Calculated properties

* Pt2SnBi [#187]: r2SCAN+rVV10 total magnetic moment per formula unit 0.00 μB
* BaSnO3 [P63/mmc]: r²SCAN total magnetic moment per formula unit 0.00 μB
* YSc2Ni [#62]: r²SCAN total magnetic moment per formula unit 0.81 μB
* Zr3Ga5 [Cmcm]: r²SCAN total magnetic moment per formula unit 0.00 μB
* brownmillerite Ca2Fe2O5: revPBE+D3 (remark: in its own antiferromagnetic order) total magnetic moment per formula unit 0.00 μB
* K2N [#69]: optB86b-vdW (remark: the magnetic order is undecided) total magnetic moment per formula unit 0.44 μB
* SrMnSnO4 [#19]: r²SCAN total magnetic moment per formula unit 0.00 μB
* Hf7C5Cl4 [#156]: r²SCAN total magnetic moment per formula unit 0.00 μB
* CdGa35N36 [#156]: r²SCAN (remark: the magnetic order is undecided) total magnetic moment per formula unit 0.99 μB
* Fe3Co2Mn [#164]: PBEsol total magnetic moment per formula unit 12.90 μB
* Li2MgSiTe4 [#12]: r2SCAN+rVV10 total magnetic moment per formula unit 0.00 μB
* KCu3S2 [#194]: HSE06 total magnetic moment per formula unit 0.00 μB
* NaMnBi [#129]: TASK total magnetic moment per formula unit 0.00 μB
* MgHf2Ti2Hg4B4 [#164]: PBEsol total magnetic moment per formula unit 0.00 μB
* MnCr6Al6 [#71]: SCAN (remark: doubtful; another spin order may be lower) total magnetic moment per formula unit 3.93 μB
* LaMn2Si2 [#139]: PBEsol (remark: other calculations of this phase find no net moment) total magnetic moment per formula unit 3.38 μB
* Au2RuBr6 [#148]: TM (remark: another spin order may be lower) total magnetic moment per formula unit 1.71 μB
* Ti6Nb3Mn12AlSn2 [#164]: r²SCAN (remark: the magnetic order is undecided) total magnetic moment per formula unit 12.85 μB
* Li2PtGe [#216]: r²SCAN total magnetic moment per formula unit 0.00 μB
* half-Heusler LiGaSi: r²SCAN total magnetic moment per formula unit 0.00 μB
* PuOsB4 [Cmmm]: r²SCAN (remark: not the ground state) total magnetic moment per formula unit 4.71 μB
* LiTaOF4 [#15]: r2SCAN+rVV10 total magnetic moment per formula unit 0.00 μB
* bixbyite Ga2O3: HSEsol total magnetic moment per formula unit 0.00 μB
* YMnSi [#129]: LDA (remark: other calculations of this phase find no net moment) total magnetic moment per formula unit 1.82 μB
* Mn2GeSe4 [Cmmm]: optB86b-vdW (remark: not the ground state) total magnetic moment per formula unit 0.00 μB
* SrCu4Sn2 [I4/mcm]: r²SCAN total magnetic moment per formula unit 0.00 μB
* ErRuAuSn [#119]: HSE12s (remark: another spin order may be lower) total magnetic moment per formula unit 3.08 μB
* C7H7Cl2CuN7 [#2]: r²SCAN total magnetic moment per formula unit 1.00 μB
* V2FeB7 [R-3m]: r²SCAN total magnetic moment per formula unit 0.00 μB
* Mn2FeBe [Imm2]: r²SCAN total magnetic moment per formula unit 0.00 μB
* NiPd3Si4 [#11]: r²SCAN total magnetic moment per formula unit 0.00 μB
* ReBr3 [#166]: r²SCAN total magnetic moment per formula unit 0.00 μB